Compound  Symmetry  System  Functional  Remark  Result
YScTeS  R3m  -  DFT (r2SCAN)  -  optical absorption per unit volume of a small spherical particle in water between 400 and 700 nm 21 μm²/μm³; optical absorption per unit volume of a small spherical particle in water between 700 and 1350 nm 8.0 μm²/μm³
In₂RhLi  Fm3̄m  -  DFT (r2SCAN)  -  reflectance at a wavelength of 450 nm 46 %; reflectance at a wavelength of 550 nm 41 %; reflectance at a wavelength of 633 nm 41 %; reflectance at a wavelength of 650 nm 41 %
Na₂SiSeO₆  R3  +0.75% biaxial strain parallel to (112̄0)  GW (G₀W₀@r2SCAN)  -  calculated VBM–CBM gap 5.93 eV
OsLa₆K₄I₁₄  P4/mnc  189Os nuclear gamma resonance (NGR) spectrum  r2SCAN+rVV10  -  Os isomer shift relative to a ¹⁸⁹Ir source -3.13 mm/s
SiGe(110) with a Zn overlayer  -  -  r2SCAN with HSE06 band edges  -  electron barrier height 0.702 eV; hole barrier height 0.333 eV
Au₂ZnF₈  C2/m  -  r2SCAN+rVV10  doubtful  electron band mass 1.17 m₀
Co5PdS8  F-43m  -  DFT (r2SCAN)  -  unscreened plasma frequency 1.44 eV; Fermi-surface rms average of v_F 1.83 ×10⁵ m/s; product of electrical resistivity ρ and carrier mean free path λ 51.7 ×10⁻¹⁶ Ω m²; transport spin polarization P_t 84 %
Ti2Fe  I4/mmm  +1.5% biaxial strain in the (110) plane, other dimensions held  DFT (r2SCAN)  -  density of states within about 0.2 eV of the Fermi energy 1.124 states/eV per atom; Fermi-surface average of v_F 2.516 10⁵ m/s; E_strained − E_unstrained 5.600 meV/atom; half-trace of the in-plane stress tensor (compression negative) 4.942 GPa
Ti5Si  R32  neutral N interstitial, 24-atom cell, Ti-rich  r2SCAN-L  doubtful: it includes the strain energy of another functional's geometry  formation enthalpy -2.36 eV
VW₄B₆  Cmmm  -  PET-MAD-S 1.6 (machine-learned potential)  -  E_form -0.49 eV atom⁻¹
TaCaSbO₆  P3̄1c  -  DFT (r2SCAN)  -  C11 259 GPa; C12 126 GPa; C13 57.8 GPa; C33 110 GPa; C44 44.2 GPa; C15 11.5 GPa
CoFe₂MnP₂  Pmc2₁  -  DFT (r2SCAN)  -  main component V_zz of the EFG tensor at Mn -1.47 ×10²¹ V/m²; (V_xx − V_yy)/V_zz at the Mn site 0.42; absolute value of eQV_zz/h at the manganese nucleus 11.7 MHz; highest pure quadrupole resonance frequency of manganese 3.40 MHz; main component V_zz of the EFG tensor at Co 1.07 ×10²¹ V/m²; (V_xx − V_yy)/V_zz at the Co site 0.00
C7H6ClN3O4S2  P1  +1% biaxial strain in the (001) plane  DFT (LDA)  doubtful  electron band mass 4.95 m₀
PtPd₂Si  Pnma  (010)-oriented surface, slab: large  RPBE  -  RPBE adsorption energy of H -0.29 eV; RPBE adsorption energy of S -0.60 eV; RPBE adsorption energy difference E_ads(H) − E_ads(S) 0.30 eV
Al₂MnCr  P4mm  -  DFT (r2SCAN)  -  average chromium spin moment with its induced spin polarisation included 2.11 Bohr magnetons; average manganese spin moment with its induced spin polarisation included 2.82 Bohr magnetons
full-Heusler Co₂FeAl(111) on top of C54 RuAl₂(001)  -  -  r2SCAN+rVV10 with HSE06 band edges  this method failed a lab check: a barrier's change between two metals on one substrate  electron barrier height 0.84 eV; hole barrier height -0.25 eV